Calculations on ordered In$_{0.125}$Al$_{0.875}$N (Cm, No. 8) with r2SCAN yield a Δa/a$_0$ in percent at a ΔV/V$_0$ of 1% of 0.35, an axial strain ε$_b$ (%) at a volume strain of 1% of 0.34 and a Δc/c$_0$ in percent at a ΔV/V$_0$ of 1% of 0.34. Calculations on Hf5Te4 (I4/m) with r2SCAN yield a Δa/a$_0$ in percent at a ΔV/V$_0$ of 1% of 0.33 and a Δc/c$_0$ in percent at a ΔV/V$_0$ of 1% of 0.34. Calculations on O$_{13}$V$_6$ (C2/m, No. 12) with r2SCAN+U (remark: In frozen waves, with the same functional and other k-points, the mode nearest to the one at 219i cm⁻¹ lies at 199i, so that frequency is doubtful) yield a Δa/a$_0$ in percent at a ΔV/V$_0$ of 1% of 0.32, an axial strain ε$_b$ (%) at a volume strain of 1% of 0.24 and a Δc/c$_0$ in percent at a ΔV/V$_0$ of 1% of 0.45. With r2SCAN, we obtain for Zn2SeS (P3m1) a Δa/a$_0$ in percent at a ΔV/V$_0$ of 1% of 0.35 and a Δc/c$_0$ in percent at a ΔV/V$_0$ of 1% of 0.30. Calculations on HfPRu (P$\bar{6}$2m, No. 189) with r2SCAN yield a Δa/a$_0$ in percent at a ΔV/V$_0$ of 1% of 0.33 and a Δc/c$_0$ in percent at a ΔV/V$_0$ of 1% of 0.34. With r2SCAN, we obtain for BiO$_2$Y$_2$ (I4/mmm, No. 139) a Δa/a$_0$ in percent at a ΔV/V$_0$ of 1% of 0.27 and a Δc/c$_0$ in percent at a ΔV/V$_0$ of 1% of 0.46. Calculations on AsS$_3$Sb (Pnma, No. 62) with r2SCAN+rVV10 yield a Δa/a$_0$ in percent at a ΔV/V$_0$ of 1% of 0.26, an axial strain ε$_b$ (%) at a volume strain of 1% of 0.07 and a Δc/c$_0$ in percent at a ΔV/V$_0$ of 1% of 0.67. With r2SCAN, we obtain for LaN$_5$Si$_3$ (P2$_1$2$_1$2$_1$, No. 19) a Δa/a$_0$ in percent at a ΔV/V$_0$ of 1% of 0.25, an axial strain ε$_b$ (%) at a volume strain of 1% of 0.25 and a Δc/c$_0$ in percent at a ΔV/V$_0$ of 1% of 0.50. Calculations on Al$_6$Ge$_5$ (R$\bar{3}$c, No. 167) with r2SCAN yield a Δa/a$_0$ in percent at a ΔV/V$_0$ of 1% of 0.35 and a Δc/c$_0$ in percent at a ΔV/V$_0$ of 1% of 0.29. With r2SCAN, we obtain for CaO$_3$Sr$_2$ (P$\bar{3}$m1, No. 164) a Δa/a$_0$ in percent at a ΔV/V$_0$ of 1% of 0.34 and a Δc/c$_0$ in percent at a ΔV/V$_0$ of 1% of 0.32.